Calculated properties

* Co2AlFe (P4/mmm): DFT-PBEsol magnetic moment 4.88 μB/formula unit
* TaCo5 (C2/m): DFT-PBEsol (remark: another spin order may be lower) magnetic moment 4.97 μB/formula unit
* K2MgCrF6 (P4/mmm): PBE+U magnetic moment 0.00 μB/formula unit
* V3Pt (Pm-3m): DFT-PBE magnetic moment 0.00 μB/formula unit
* Ru3Rh3Ge8 (C2): DFT (r2SCAN) magnetic moment 0.00 μB/formula unit
* Y3SnN2 (P63/mmc): DFT (r2SCAN) magnetic moment 0.00 μB/formula unit
* Au2InAl2 (P-3m1): DFT (r2SCAN) magnetic moment 0.00 μB/formula unit
* Ag3RuBr2F6 (C2/m): DFT (r2SCAN) magnetic moment 0.00 μB/formula unit
* aluminum monophosphide (P42/mnm): DFT (r2SCAN) magnetic moment 0.00 μB/formula unit
* L12 MnZn3 (Pm-3m): OFR2 (remark: not the ground state) magnetic moment 2.79 μB/formula unit
* TaV2Pd9 (P-3m1): PBEsol+SOC (remark: another spin order may be lower) magnetic moment 3.55 μB/formula unit
* CoMoN2 (P63mc): PBEsol+SOC (remark: another spin order may be lower) magnetic moment 2.43 μB/formula unit
* Mn2ZnGa (P4/mmm): PBEsol+SOC (remark: other calculations of this phase find no net moment) magnetic moment 5.21 μB/formula unit
* 1T-SiTe2 (P-3m1): r²SCAN+rVV10 magnetic moment 0.00 μB/formula unit
* RbSnAs (P63mc): DFT (r2SCAN) magnetic moment 0.00 μB/formula unit
* HgMnF6 (C2/m): HSE06+D3(BJ) (remark: another spin order may be lower) magnetic moment 3.00 μB/formula unit
* Ni9CuAg2 (C2/m): HSEsol (remark: doubtful: the cell isn't fully relaxed; another spin order may be lower) magnetic moment 8.21 μB/formula unit
* CoNi3S4 (P-43m): optB88-vdW+SOC magnetic moment 1.39 μB/formula unit
* InS2 (R3m): rev-vdW-DF2 magnetic moment 0.00 μB/formula unit
* LaSiTe3 (R-3): r²SCAN+rVV10 magnetic moment 0.00 μB/formula unit
* Li2InSb (Fm-3m): r²SCAN+rVV10 magnetic moment 0.00 μB/formula unit
* Mg2GeSe4 (I-4): r²SCAN+rVV10 magnetic moment 0.00 μB/formula unit
* α-MoCl3 (C2/m): rev-vdW-DF2 magnetic moment 0.00 μB/formula unit
* Co4Cu3 (R-3m): DFT-PBEsol (remark: another spin order may be lower) magnetic moment 6.28 μB/formula unit
* AlCo3Pt2 (P2/m): TASK (remark: another spin order may be lower) magnetic moment 5.80 μB/formula unit
* VTeSe4 (C2/m): r²SCAN+SOC magnetic moment 1.10 μB/formula unit
* Cd2CrAlO5 (Ima2): PBE+U (remark: another spin order may be lower) magnetic moment 3.00 μB/formula unit
* FeNi5Al2 (Pbam): DFT (r2SCAN) magnetic moment 4.09 μB/formula unit
* WAl2C2 (P63/mmc): hybrid DFT (HSE06) magnetic moment 0.00 μB/formula unit
* Nb3Au (Pm-3n): DFT (r2SCAN) magnetic moment 0.7 μB/formula unit
* NbCo2CdP3 (Pmm2): r²SCAN+rVV10 magnetic moment 0.00 μB/formula unit
* Y2MgCo5Ni4 (R3m): DFT (r2SCAN) (remark: the magnetic order is undecided) magnetic moment 8.77 μB/formula unit